We ran BEEF-vdW on cubic MgHfZn2 (space group Fm-3m, #225) (cell parameters taken from MgTiZn2) and found that its electronic density of states near the Fermi level (within about 0.2 eV) is 0.282 states/eV per atom, its ⟨v_F⟩ is 5.985 10⁵ m/s, its direction-averaged ω_p is 4.310 eV and its direction-averaged resistivity scaling figure of merit (ρ_0λ) is 18.71 10⁻¹⁶ Ω m². We ran HSE06 with spin–orbit coupling on holes in Na4BeAlSi4O12Cl (space group I-4) (remark: The holes are so heavy that they may hop rather than move in bands, which the calculation assumes) and found that its 300 K Seebeck coefficient when doped to 1e+18 carriers per cubic centimeter is 785 μV/K, its 300 K Seebeck coefficient when doped to 1e+19 carriers per cubic centimeter is 586 μV/K, its 300 K Seebeck coefficient when doped to 1e+20 carriers per cubic centimeter is 388 μV/K and its 300 K Seebeck coefficient when doped to 1e+21 carriers per cubic centimeter is 186 μV/K. We ran r2SCAN+rVV10 on trigonal CaMg2SbAs (space group P3m1, #156) and found that its convex hull distance ΔE_hull is 24 meV per atom, its cohesive energy per atom is 3.33 eV/atom, its density is 3.71 g/cm^3 and its ΔE_f with SOC is -0.984 eV/atom. We ran r2SCAN+rVV10 on MgB4(001) on rhombohedral MoS2(0001), coincidence cell 2 and found that its work of separation is 0.718 J/m2, its shortest film–substrate distance is 1.97 angstrom and its interface dipole Δ is -0.644 eV. We ran r2SCAN+rVV10 on tetragonal K7O2ICl2 (space group I4/mmm, #139) and found that its NN K–O separation is 2.49 angstrom, its NN K–Cl separation is 3.12 angstrom and its NN K–I separation is 3.64 angstrom. We ran r2SCAN+rVV10 with HSE06 band edges on S_Ge in δ-germanium disulphide (in the growth limit that most favours this defect) and found that its defect formation energy of the +2 charge state for E_F at the valence band edge is 1.06 eV, its defect formation energy of the +1 charge state for E_F at the valence band edge is 1.40 eV, its defect formation energy of the 0 charge state for E_F at the valence band edge is 2.40 eV, its defect formation energy of the -1 charge state for E_F at the valence band edge is 4.33 eV and its defect formation energy of the -2 charge state for E_F at the valence band edge is 6.73 eV. We ran r2SCAN meta-GGA on Ti3Fe2Rh (space group P4/mmm) and found that its μ_Fe is 1.61 Bohr magnetons and its μ_Rh is 0.12 Bohr magnetons. We ran r2SCAN+rVV10 shifted to the HSE06 gap on orthorhombic CsMnCmSe3 (space group Cmcm, #63) and found that its real part of the refractive index for E ∥ a at 589 nm is 2.50, its refractive index for 589 nm light polarised parallel to the b-axis is 2.28 and its c-axis refractive index at 589 nm is 2.55. We ran r2SCAN meta-GGA on orthorhombic SrHo2S4 (space group Pnma, #62) (at a temperature of 600 K) and found that its lattice contribution to the thermal conductivity along a within one grain of size 100 nm is 0.68 W/m·K, its lattice thermal conductivity along the b axis within a single 100 nm grain is 1.6 W/m·K and its intragranular κ_lat along the c axis (grain size 100 nm) is 0.88 W/m·K. When monoclinic AgCu4(PO4)3 (space group C2/c, #15) is calculated with r2SCAN+U, the 2p orbital population per O atom (occupied states) is 5.1 and the O 2p-band center vs. VBM (occupied states) is -3.89 eV. We ran r2SCAN+D3(BJ)-ATM on LiNbO2 (space group P63/mmc) (+2% biaxial strain in the (10-10) plane) and found that its min. optical phonon freq. at Γ (imag. as negative) is 62.81 1/cm, its ε_∞ (isotropic average) is 8.257 and its n_∞ (orientational average) is 2.873. We ran r2SCAN meta-GGA on Ti4InSnC2 (space group P-6m2) and found that its average volume per atom is 14.9 Å3/atom. We ran r2SCAN+rVV10 on monoclinic Ba12PdAu5 (space group C2/m, #12) and found that its NN Ba–Pd separation is 3.16 angstrom and its NN Ba–Au separation is 3.24 angstrom. We ran r2SCAN meta-GGA on MnAu4Bi (space group P4/mmm) and found that its ρ × λ (worst axis) is 17.7 ×10⁻¹⁶ Ω m² and its charge-current spin polarization P_j is 15 %. We ran PET-OMAD-S+D3(BJ) (machine-learned potential) on tetragonal BeHg2Zn2Se5 (space group I-4m2, #119) (uniaxially strained by +2.4% along [100]) (remark: without LO-TO splitting) and found that its maximum zone-center phonon frequency (no LO-TO splitting) is 476 1/cm. When hexagonal YGaO3 (space group P63cm, #185) is calculated with r2SCANh, the electronic part of the relative permittivity (ε_el) is 3.74, the lowest zone-center optical phonon frequency is 104 1/cm and the max. Gamma-point phonon frequency (incl. LO/TO splitting) is 742 1/cm.